With r²SCAN, we obtain for tetragonal HfRh2Al5 (I4/mmm) a CIELAB lightness of 76, an a* value of 3, a color parameter b* of -2 and a C* (CIELAB color) of 4.